DFT results

r2SCAN run on La2Pd3InSn4 (space group P-4m2, no. 115) finished: resistivity times mean free path along worst axis = 39.7 ×10⁻¹⁶ Ω m²
r2SCAN run on Cu2SnGeAs4 (space group I-4, no. 82) finished: resistivity times mean free path along worst axis = 17.8 ×10⁻¹⁶ Ω m²
r2SCAN run on Cu6AlGe (space group Pmm2, no. 25) finished: resistivity times mean free path along worst axis = 10.9 ×10⁻¹⁶ Ω m²
r2SCAN run on Na3Pd3Cd2 (space group P-62m, no. 189) finished: resistivity times mean free path along worst axis = 25.4 ×10⁻¹⁶ Ω m²
r²SCAN+rVV10 run on Ba3N2 (space group P-3m1, no. 164) finished: resistivity times mean free path along worst axis = 337 ×10⁻¹⁶ Ω m², spin polarisation of current = -52 %
r2SCAN run on Ag5ScSe4 (space group C2/m) finished: resistivity times mean free path along worst axis = 977 ×10⁻¹⁶ Ω m²
r2SCAN run on CrP4 (space group Cc, no. 9) finished: resistivity times mean free path along worst axis = 138 ×10⁻¹⁶ Ω m²
r2SCAN run on Ir2CrAl (space group P4/mmm, no. 123) finished: resistivity times mean free path along worst axis = 18.5 ×10⁻¹⁶ Ω m²
r2SCAN run on YMg7Cu5 (space group Imm2, no. 44) finished: resistivity times mean free path along worst axis = 19.4 ×10⁻¹⁶ Ω m²
r2SCAN run on ordered Ba0.25Sr0.75Pt2 (space group R3m, no. 160) finished: resistivity times mean free path along worst axis = 16.8 ×10⁻¹⁶ Ω m²
r2SCAN run on Ta6VMo5 (space group Immm, no. 71) finished: resistivity times mean free path along worst axis = 11.3 ×10⁻¹⁶ Ω m²
r2SCAN run on Y6RhSe5 (space group C2/m, no. 12) finished: resistivity times mean free path along worst axis = 46.8 ×10⁻¹⁶ Ω m², spin polarisation of current = -16 %